r2SCAN meta-GGA gives Y2VO4(PO4) [I-4m2] an electronic dielectric constant of 3.55, an ionic permittivity of 6.47, a real part of the refractive index of 1.88, a birefringence δ of 0.162, an optical reflectivity at photon energies below E_g of 0.094 and an electronic polarizability α_e of 16.7 Å³ per formula unit. HSE06 hybrid DFT predicts that Mg3Rh3Sb [R-3m] has a calculated band gap in the presence of spin-orbit coupling of 0.00 eV. GGA-PBEsol predicts that FeCo9Pd2 [P3m1] has a calculated band gap E_g of 0.00 eV. HSEsol predicts that Ca2Fe2O5 [Pnma] has a formation energy per atom of -2.43 eV/atom. As measured, it has a formation enthalpy of -511.3 kcal/mol, or -2.4636 eV/atom (298 K).